DFT results

At the DFT (r2SCAN) level, cubic Ba$_{2}$CaSeO$_{6}$ (#225) (remark: without LO-TO splitting) shows a highest optical phonon frequency at Γ of 712 cm⁻¹.
At the r2SCAN+U level, tetragonal Ba$_{2}$La$_{2}$Cu$_{2}$Fe$_{2}$O$_{11}$ (#99) shows a V$_{zz}$ at the Ba nucleus of 20.5 ×10²¹ V/m², an EFG asymmetry (Ba) of 0.07, an abs(C$_{Q}$) for Ba of 117 MHz, a highest ν$_{NQR}$(Ba) of 58.5 MHz, a V$_{zz}$ at the La nucleus of 2.56 ×10²¹ V/m² and an EFG asymmetry (La) of 0.07.
According to r2SCAN+rVV10, WTeS on SnSe2 has an E$_{bind}$ of 15.3 meV/Å², a d$_{interlayer}$ of 3.39 Å and an interfacial dipole of 0.00150 eV.
According to r2SCAN+rVV10, rhombohedral La$_{4}$GeS$_{3}$ (#166) has a maximum ρλ over the transport axes of 49.6 ×10⁻¹⁶ Ω m².
At the r2SCAN+rVV10 level, amorphous Hf40Zr40Ba20 oxide (remark: a learned potential made the glass) shows a density ρ of 6.85 g cm⁻³.
According to HSE06 + spin-orbit coupling, negative charge carriers (e⁻) in rhombohedral Sc$_{3}$GaO$_{6}$ (#148) has a Seebeck coefficient at 300 K and a carrier concentration of 1e+18 cm⁻³ of -712 μV K⁻¹, a Seebeck coefficient at 300 K and a carrier concentration of 1e+19 cm⁻³ of -514 μV K⁻¹, a Seebeck coefficient at 300 K and a carrier concentration of 1e+20 cm⁻³ of -318 μV K⁻¹ and a Seebeck coefficient at 300 K and a carrier concentration of 1e+21 cm⁻³ of -137 μV K⁻¹.
According to r2SCAN+rVV10, Rb2YAcS4 (P2/m) has an average atomic basin volume of rubidium from Bader analysis of 28.4 Å^3, an average atomic basin volume of yttrium from Bader analysis of 15.2 Å^3, an average atomic basin volume of actinium from Bader analysis of 24.6 Å^3 and an average atomic basin volume of sulfur from Bader analysis of 35.4 Å^3.
At the DFT (r2SCAN) level, triclinic ZnGa$_{2}$Se$_{3}$S (#1) (remark: signs depend on the cell's orientation) shows a piezoelectric constant d21 of -0.4 pC/N, a piezoelectric constant d22 of 0.5 pC/N, a piezoelectric constant d23 of -0.1 pC/N, a piezoelectric constant d24 of 0.1 pC/N, a piezoelectric constant d25 of -1.5 pC/N and a piezoelectric constant d26 of -0.3 pC/N.